DFT results

r2SCAN+rVV10 predicts that non-crystalline hafnium yttrium tantalum lanthanum oxide (Y/(Hf+Y+Ta+La) = 0.28, Ta/(Hf+Y+Ta+La) = 0.27, La/(Hf+Y+Ta+La) = 0.05) (remark: a learned potential made the glass) has a vibrational entropy at 300 K of 2.51 k_B per atom and a zero-point energy of 66.2 meV/atom.
DFT-r2SCAN predicts that Co5Rh (space group C2/m) has an energy above hull of 10 meV/atom, a cohesive energy of 4.85 eV/atom, a states at Fermi level of 0.86 per eV per atom, an unenhanced Sommerfeld coefficient of 12.12 mJ/(mol K²) and a density of 9.47 g/cm³.
DFT-PBEsol predicts that M'-lutetium tantalate (LuTaO4) (space group P2/c) has a lowest optical phonon at the zone centre (negative if imaginary) of 100.0 cm⁻¹, a mean linear thermal expansion coefficient at 300 K of 9.246 10⁻⁶/K, a mean Grüneisen parameter at 300 K of 1.435, a heat capacity at constant pressure at 300 K of 115.62 J/(mol K) and an entropy at 298.15 K of 122.04 J/(mol K).
DFT-r2SCAN predicts that Ir3RuFe (space group C2/m) has an energy above hull of 60 meV/atom, a cohesive energy of 6.51 eV/atom, a states at Fermi level of 0.79 per eV per atom, an unenhanced Sommerfeld coefficient of 9.35 mJ/(mol K²), a density of 17.8 g/cm³ and a formation energy with spin-orbit coupling of -0.050 eV/atom.
PBEsol+DMFT gives Fe2BC (space group P-6m2) (in the unit cell of Ru2BC) an electronic heat capacity coefficient γ of 20.648 mJ/(mol K²).
PBEsol+DMFT gives Ti2Te (space group I4/mmm) an electronic heat capacity coefficient γ of 6.510 mJ/(mol K²).
PBEsol+DMFT predicts that the (10-10) surface of Ni3Sr2 (space group P-3m1) (film thickness 3.5 Å) has an electronic heat capacity coefficient γ of 87.55 mJ/(mol K²).
r2SCAN+U predicts that CrRhTaO6 (space group P42nm) has an energy above hull of 38 meV/atom, a states at Fermi level of 0.09 per eV per atom, an unenhanced Sommerfeld coefficient of 1.80 mJ/(mol K²), a density of 7.46 g/cm³ and a formation energy with spin-orbit coupling of -2.230 eV/atom.
DFT-r2SCAN predicts that Ti3Ga5 (space group Cmcm) has an energy above hull of 44 meV/atom, a cohesive energy of 3.99 eV/atom, a states at Fermi level of 0.45 per eV per atom, an unenhanced Sommerfeld coefficient of 8.56 mJ/(mol K²) and a density of 6.59 g/cm³.
r2SCAN+rVV10 predicts that PuNiKSe3 (space group P2_1/m) has an energy above hull of 63 meV/atom, a cohesive energy of 4.22 eV/atom, a states at Fermi level of 0.64 per eV per atom, an unenhanced Sommerfeld coefficient of 9.06 mJ/(mol K²), a density of 5.87 g/cm³ and a formation energy with spin-orbit coupling of -1.284 eV/atom.
DFT-r2SCAN predicts that Sc6Ge5 (space group Ibam) has an energy above hull of 34 meV/atom, a cohesive energy of 4.85 eV/atom, a states at Fermi level of 0.50 per eV per atom, an unenhanced Sommerfeld coefficient of 13.0 mJ/(mol K²) and a density of 4.85 g/cm³.
DFT-r2SCAN gives MnPtZn (space group Imm2) an energy above hull of 36 meV/atom, a cohesive energy of 4.01 eV/atom, a states at Fermi level of 0.35 per eV per atom, an unenhanced Sommerfeld coefficient of 2.46 mJ/(mol K²), a density of 12.08 g/cm³ and a formation energy with spin-orbit coupling of -0.529 eV/atom.
PBEsol+DMFT predicts that the (010) surface of MoCS (space group Cmc2_1) (film thickness 10.1 Å) has an electronic heat capacity coefficient γ of 2.442 mJ/(mol K²).
DFT-r2SCAN gives Ruddlesden-Popper Fe2Sr3O7 an energy above hull of 0.0 meV/atom, a cohesive energy of 5.31 eV/atom, a states at Fermi level of 0.12 per eV per atom, an unenhanced Sommerfeld coefficient of 3.4 mJ/(mol K²) and a density of 5.49 g/cm³.
DFT-r2SCAN predicts that Mn3Ba2As2O2 (space group I4/mmm) has an isochoric heat capacity (50 K) of 63.0 J/(mol K), an isochoric heat capacity (100 K) of 135.9 J/(mol K), an isochoric heat capacity (200 K) of 191.7 J/(mol K), an isochoric heat capacity (298 K) of 208.8 J/(mol K), an isochoric heat capacity (600 K) of 220.5 J/(mol K) and an isochoric heat capacity (1000 K) of 223.2 J/(mol K).
DFT-r2SCAN predicts that Hf2Zr3Fe2 (space group C2/m) has an energy above hull of 126 meV/atom, a cohesive energy of 5.59 eV/atom, a states at Fermi level of 1.01 per eV per atom, an unenhanced Sommerfeld coefficient of 16.66 mJ/(mol K²), a density of 9.09 g/cm³ and a formation energy with spin-orbit coupling of 0.000 eV/atom.
DFT-r2SCAN predicts that In5Ti2 (space group P4/mbm) has an isochoric heat capacity (50 K) of 67.9 J/(mol K), an isochoric heat capacity (100 K) of 128.1 J/(mol K), an isochoric heat capacity (200 K) of 160.3 J/(mol K), an isochoric heat capacity (298 K) of 168.0 J/(mol K), an isochoric heat capacity (600 K) of 172.9 J/(mol K) and an isochoric heat capacity (1000 K) of 174.3 J/(mol K).
DFT-r2SCAN gives BiIn4Ag (space group C2/m) an energy above hull of 109 meV/atom, a cohesive energy of 2.41 eV/atom, a states at Fermi level of 0.38 per eV per atom, an unenhanced Sommerfeld coefficient of 5.28 mJ/(mol K²), a density of 8.12 g/cm³ and a formation energy with spin-orbit coupling of 0.042 eV/atom.
DFT-r2SCAN predicts that AuLaAs2 (space group P4/nmm) has an energy above hull of 34 meV/atom, a cohesive energy of 4.18 eV/atom, a states at Fermi level of 0.23 per eV per atom, an unenhanced Sommerfeld coefficient of 2.20 mJ/(mol K²), a density of 8.95 g/cm³ and a formation energy with spin-orbit coupling of -0.908 eV/atom.
DFT-r2SCAN gives a-Fe-B-Ge (12 at.% B and 8 at.% Ge, balance Fe) (remark: a learned potential made the glass) a vibrational entropy at 300 K of 3.25 k_B per atom and a zero-point energy of 43.8 meV/atom.
DFT-r2SCAN predicts that Nb3Ti3Ge2 (space group R32) has an energy above hull of 95 meV/atom, a cohesive energy of 5.53 eV/atom, a states at Fermi level of 1.17 per eV per atom, an unenhanced Sommerfeld coefficient of 22.00 mJ/(mol K²) and a density of 7.13 g/cm³.
r2SCAN+U predicts that PdNiAgF6 (space group P4_2nm) has an energy above hull of 72 meV/atom, a states at Fermi level of 0.18 per eV per atom, an unenhanced Sommerfeld coefficient of 3.78 mJ/(mol K²) and a density of 5.43 g/cm³.
DFT-r2SCAN predicts that TiAgAl2 (space group P-6m2) has an entropy at 298.15 K of 116.92 J/(mol K).
DFT-r2SCAN predicts that GaZn2Ni9 (space group P4/mmm) has an energy above hull of 16 meV/atom, a cohesive energy of 4.13 eV/atom, a states at Fermi level of 0.65 per eV per atom, an unenhanced Sommerfeld coefficient of 18.4 mJ/(mol K²) and a density of 9.13 g/cm³.